Simulation summary

When 2-MnP4 (P-1) is calculated with OFR2, the unit cell volume (Z = 2) is 144.7 Å³. We ran r2SCAN+rVV10 on ordered Bi2S1.5Te1.5 (#12) and found that its unit cell volume (20 atoms) is 628.6 Å³. We ran r2SCAN+rVV10 on K2AsBr5 (#107) and found that its unit cell volume is 535.2 Å³, its number of atoms in the cell is 16 and its volume per atom is 33.45 Å³. We ran PBEsol on Ag2CdSnS4 (Pm) and found that its unit cell volume (Z = 1) is 191.3 Å³. We ran SevenNet-l3i5 (machine-learned potential) on Ta2WCo9 (#164) and found that its unit cell volume is 142.5 Å³ and its number of formula units Z is 1. We ran MACE-MPA-0+D3(BJ) (machine-learned potential) on MgTaNbO6 (#102) and found that its unit cell volume is 209.3 Å³ and its number of formula units Z is 2. When MgBr2 (#122) is calculated with r²SCAN, the unit cell volume (12 atoms) is 403.6 Å³. When PdAuSnBi (#156) is calculated with PET-MAD-S 1.6 (machine-learned potential), the unit cell volume (Z = 1) is 91.95 Å³. When MgCd4S2Se3 (R3m) is calculated with PET-OMat-S (machine-learned potential), the unit cell volume (hexagonal axes) is 831.9 Å³ and the number of atoms in the cell is 30. When BaSb2Nb2O9 (#139) is calculated with r2SCAN+D3(BJ), the unit cell volume (Z = 2) is 365.1 Å³. When GdSi (Pnma) is calculated with r2SCANh, the unit cell volume is 178.5 Å³, the number of atoms in the cell is 8 and the volume per atom is 22.31 Å³. We ran r²SCAN on NbNi4Zn3 (#166) and found that its unit cell volume (hexagonal axes) is 295.4 Å³ and its number of atoms in the cell is 24.